Simulation summary

Compound, Symmetry, Method, Remark, Result
LiCdScO3, Imm2, HSE06 hybrid DFT, -, unit cell volume (12 atoms) 137.3 Å³
LaFe2Ge, P6_3/mmc, r2SCAN meta-GGA, doubtful, unit cell volume 158.0 Å³; number of atoms in the cell 8; volume per atom 19.75 Å³
BaIr2C, P4/mmm, r2SCAN meta-GGA, -, unit cell volume (Z = 1) 83.36 Å³
PtCuTeS, I-4m2, SevenNet-l3i5 (machine-learned potential), -, unit cell volume (16 atoms) 298.6 Å³; volume per atom 18.66 Å³
Lu3Pt2PdBi3, Imm2, GGA-PBEsol, -, unit cell volume 424.0 Å³; number of atoms in the cell 18
Co4NiCu, P3m1, DFT-LDA, -, unit cell volume (6 atoms) 60.98 Å³
Cu2HfI6, C2, r²SCAN+rVV10, -, unit cell volume 590.0 Å³; number of formula units Z 2
Nb2PtNi, Cmmm, DFT-LDA, -, unit cell volume (Z = 2) 116.8 Å³
Mg2TiGeO6, C2/m, HSE06 hybrid DFT, -, unit cell volume 187.3 Å³; number of atoms in the cell 20
SrLaPt2Zn2, P-3m1, revTPSS, -, unit cell volume (Z = 1) 133.5 Å³
GdCd7Zn8SbTe7Se8, R3m, r²SCAN+rVV10, -, "unit cell volume (hexagonal axes, 96 atoms) 2744 Å³"
potassium red bronze (KMo3O9), -, SCAN, -, unit cell volume 703.0 Å³; number of formula units Z 4
BeScF5, I-4, r2SCAN meta-GGA, -, unit cell volume (Z = 2) 169.7 Å³
Ta3Hf3GeSi2, P-62m, PET-OMat-S (machine-learned potential), -, unit cell volume (Z = 1) 160.8 Å³
Li3AuGa2, I41/amd, r2SCAN meta-GGA, -, unit cell volume (Z = 4) 351.8 Å³
LiB, R-3m, r2SCAN meta-GGA, -, "unit cell volume (hexagonal axes, 36 atoms) 322.2 Å³"
Rh2NbAl, P4/mmm, r2SCAN meta-GGA, -, unit cell volume (4 atoms) 57.72 Å³
rhombohedral GeTe, -, GGA-PBE, -, "unit cell volume (hexagonal axes, 6 atoms) 167.4 Å³; volume per atom 27.91 Å³"
Zn2CdHgTeSe3, Cm, GGA-PBEsol, -, unit cell volume 427.0 Å³; number of formula units Z 2
CuScSe2, P3m1, PBEsol+U, -, unit cell volume 81.55 Å³; number of formula units Z 1; volume per atom 20.39 Å³
MgLaAgPb2, I-4m2, TPSS, -, unit cell volume (Z = 2) 271.3 Å³; volume per atom 27.13 Å³
Cd3ZnTe4, I-42m, HSE06+D3, -, unit cell volume 509.6 Å³; number of formula units Z 2; volume per atom 31.85 Å³
P-AuBr, -, PBE+D3, -, unit cell volume 217.2 Å³; number of atoms in the cell 8; volume per atom 27.15 Å³
ZrSnO4, Cmmm, r2SCAN meta-GGA, -, unit cell volume (12 atoms) 150.2 Å³; volume per atom 12.52 Å³